Calculated properties

At the r²SCAN level, the 99Ru Mössbauer spectrum of Ac₃RuO₈ (space group C2/m) shows an isomer shift against Ru metal (Ru) of 0.51 mm/s, a quadrupole coupling (Ru) of 1.12 mm/s, a field gradient Vzz (Ru) of 14.4 ×10²¹ V/m² and a field gradient's asymmetry (Ru) of 0.01. According to r²SCAN, the 99Ru Mössbauer spectrum of URu4B4 (space group I41/acd) has an isomer shift against Ru metal (Ru) of -0.21 mm/s, a quadrupole coupling (Ru) of -0.35 mm/s, a field gradient Vzz (Ru) of -4.46 ×10²¹ V/m² and a field gradient's asymmetry (Ru) of 0.89. According to r²SCAN, the 99Ru Mössbauer spectrum of SrRu2GeP (space group I4mm) has an isomer shift against Ru metal (Ru) of -0.46 mm/s, a quadrupole coupling (Ru) of 0.40 mm/s, a field gradient Vzz (Ru) of 5.13 ×10²¹ V/m² and a field gradient's asymmetry (Ru) of 0.21.